## cubic ordered Hf0.5Zr0.5W2 in F-43m
r²SCAN results
Fermi-level density of states g(EF) in the presence of SOC: 0.40 per eV per atom
cohesive energy with SOC: 7.14 eV atom⁻¹

## HgCd3O4 in Pmn21
r²SCAN results
stiffness coefficient c11: 135 GPa
stiffness coefficient c12: 113 GPa
stiffness coefficient c13: 89.6 GPa
stiffness coefficient c22: 134 GPa
stiffness coefficient c23: 89.7 GPa
stiffness coefficient c33: 85.4 GPa